Calculated properties

Formula  Space group  Case  Theory  Result
Zr2Co  I4/mmm  on the lattice of Ti2Co  PET-OMat-S (machine-learned potential)  frequency of the lowest Γ-point optical mode (negative values denote imaginary frequencies) 190.9 cm^-1
cubic TiVCr4 intermetallic  F-43m  on the lattice of TiTaCr4  DFT (PBEsol)  frequency of the lowest Γ-point optical mode (negative values denote imaginary frequencies) 208.5 cm^-1
hexagonal copper yttrium germanide CuYGe  P6_3mc  on the lattice of CuYSn  hybrid DFT (HSE06)  frequency of the lowest Γ-point optical mode (negative values denote imaginary frequencies) 76.34 cm^-1
tetragonal RbCsGeBr4  I4mm  +1% biaxial strain in the (110) plane  r²SCAN+D3(BJ)-ATM  frequency of the lowest Γ-point optical mode (negative values denote imaginary frequencies) -52.98 cm^-1; ⟨ε_∞⟩ 4.661; directionally averaged long-wavelength refractive index 2.159
rhombohedral cadmium zinc sulfide Cd6ZnS7  R3m  -  DFT (PBEsol)  frequency of the lowest Γ-point optical mode (negative values denote imaginary frequencies) 23.23 cm^-1
rhombohedral Bi2Sr3Se4Te2  R-3m  -  r²SCAN+D3(BJ)  frequency of the lowest Γ-point optical mode (negative values denote imaginary frequencies) 21.60 cm^-1
tetragonal InLa2Zn3Al4 intermetallic  P-4m2  -  PET-MAD-S 1.6 (machine-learned potential)  frequency of the lowest Γ-point optical mode (negative values denote imaginary frequencies) 65.48 cm^-1
vacancy-ordered double perovskite cesium hexachlorotitanate  -  -  DFT (r2SCAN)  frequency of the lowest Γ-point optical mode (negative values denote imaginary frequencies) 53.14 cm^-1; κ_l,avg (300 K) 0.604 W/m·K; average κ_L at 300 K (isotopically pure) 0.609 W/m·K
trigonal yttrium indium gallium nitride Y2In3Ga3N8  P3m1  -  DFT (r2SCAN)  frequency of the lowest Γ-point optical mode (negative values denote imaginary frequencies) 29.78 cm^-1; κ_l,avg (300 K) 23.57 W/m·K; lattice thermal conductivity perpendicular to the c axis at 300 K 30.57 W/m·K; κ_ph ∥ c at 300 K 9.554 W/m·K; average κ_L at 300 K (isotopically pure) 23.95 W/m·K
NiAuIn  Imma  -  HISS+SOC  frequency of the lowest Γ-point optical mode (negative values denote imaginary frequencies) 28.58 cm^-1
hexagonal palladium silicide Pd2Si3  P6_3/mmc  -  PET-OMat-S (machine-learned potential)  frequency of the lowest Γ-point optical mode (negative values denote imaginary frequencies) 47.27 cm^-1
trigonal gallium aluminum telluride Ga7AlTe8  P3m1  on the lattice of Ga7AlSe8  r²SCAN+D3(BJ)  frequency of the lowest Γ-point optical mode (negative values denote imaginary frequencies) 20.74 cm^-1
NbWSSe3  P3m1  -0.8% biaxial strain in the (0001) plane  rVV10  frequency of the lowest Γ-point optical mode (negative values denote imaginary frequencies) 21.30 cm^-1
orthorhombic TaRuNiCu intermetallic  Pmmm  -2.4% biaxial strain in the (001) plane, other dimensions held  DFT (r2SCAN)  frequency of the lowest Γ-point optical mode (negative values denote imaginary frequencies) 150.0 cm^-1
trigonal TiW2SiC4  P3m1  -  HISS  frequency of the lowest Γ-point optical mode (negative values denote imaginary frequencies) 64.76 cm^-1
monoclinic Cd2Zn2STe3  C2  -  MACE-MPA-0 (machine-learned potential)  frequency of the lowest Γ-point optical mode (negative values denote imaginary frequencies) 46.36 cm^-1